| Crystal | Symmetry | Method | Result |
|---|---|---|---|
| GaI5Na4 | I4/m | GGA-PBEsol | conventional cell volume 661.3 Å³; number of formula units Z 2 |
| AlAs3Ga3P | R3m | TM | conventional cell volume (hexagonal axes) 525.1 Å³; number of formula units Z 3 |
| GeSiCSn | P3m1 | MACE-MPA-0 (machine-learned potential) | conventional cell volume 74.78 Å³; number of formula units Z 1 |
| USi2B2 | P4/mmm | r²SCAN | conventional cell volume (10 atoms) 125.9 Å³ |
| Br2CdCl2Rb2 | I4/mmm | SOGGA | conventional cell volume 452.3 Å³; number of atoms in the cell 14 |
| AuCaP | P-6m2 | GGA-PBEsol | conventional cell volume (9 atoms) 182.5 Å³; volume per atom 20.28 Å³ |
| Cs2La3SbTe4 | R-3m | r²SCAN+rVV10 | conventional cell volume (hexagonal axes, 30 atoms) 1234 Å³; volume per atom 41.14 Å³ |
| Cl2CrF6V | Fm-3m | PET-OMat-S (machine-learned potential) | conventional cell volume (40 atoms) 529.7 Å³ |
| rutile tin dioxide | P42/mnm | GGA-PBEsol | conventional cell volume 73.13 Å³; number of atoms in the cell 6 |
| sodium bismuth sulfide | R-3m | GGA-PBE | conventional cell volume (hexagonal axes, 12 atoms) 293.2 Å³ |
| Al2Ga2N3P | Cm | GGA-PBEsol | conventional cell volume 206.3 Å³; number of formula units Z 2 |
| TlZn2InF6 | Fm-3m | PBE0 | conventional cell volume 572.4 Å³; number of atoms in the cell 40 |
| Ac6AsS5 | P63/mmc | r²SCAN | conventional cell volume (Z = 2) 703.0 Å³; volume per atom 29.29 Å³ |
| L21 Co2SnV | - | GGA-PBE | conventional cell volume (16 atoms) 218.0 Å³ |
| CuIr2Ru | P4/mmm | OFR2 | conventional cell volume 53.35 Å³; number of atoms in the cell 4 |
| Al2GeO7Si | Cm | r²SCAN | conventional cell volume 229.3 Å³; number of atoms in the cell 22 |
| Hf3MoSSe5Te2 | Pm | rVV10 | conventional cell volume (Z = 1) 304.9 Å³ |
| Ge2S2SnTe | Cm | GGA-PBEsol | conventional cell volume 276.1 Å³; number of formula units Z 2; volume per atom 23.01 Å³ |
| lithium scandate | P63/mmc | vdW-DF-C09 | conventional cell volume 99.95 Å³; number of atoms in the cell 8 |
| S3SnSr | R-3c | HSE | conventional cell volume (hexagonal axes, 30 atoms) 718.2 Å³; volume per atom 23.94 Å³ |
| Ca4H14Mg3 | P-62m | r²SCAN+rVV10 | conventional cell volume 227.0 Å³; number of atoms in the cell 21 |
| Cu9LaZn3 | C2/m | r²SCAN | conventional cell volume (26 atoms) 362.2 Å³ |
| silicon telluride | P1 | HSE | conventional cell volume (Z = 4) 755.6 Å³; volume per atom 37.78 Å³ |
| GaB3N4 | Pm | HSE | conventional cell volume (Z = 1) 61.81 Å³ |
| AuPPd5 | P4/mmm | GGA-PBEsol | conventional cell volume (Z = 1) 104.6 Å³ |
| Au5CaSi2 | Immm | r²SCAN | conventional cell volume (16 atoms) 304.5 Å³ |
| SnGeSe4 | P-3m1 | DFT-LDA | conventional cell volume 137.5 Å³; number of atoms in the cell 6 |
| AlAs8Bi2Ga5In4 | C2 | GGA-PBEsol | conventional cell volume 1064 Å³; number of atoms in the cell 40 |
| CSi5 | I-4m2 | PET-MAD-S 1.6 (machine-learned potential) | conventional cell volume 196.6 Å³; number of formula units Z 2 |
| CdAl2S4 | P-42m | HSE | conventional cell volume 158.4 Å³; number of formula units Z 1 |
| AgAuIn4 | I422 | PET-OMat-S (machine-learned potential) | conventional cell volume 280.8 Å³; number of atoms in the cell 12 |
| FeIK2O6 | P-3m1 | r²SCAN+U | conventional cell volume (Z = 1) 164.7 Å³ |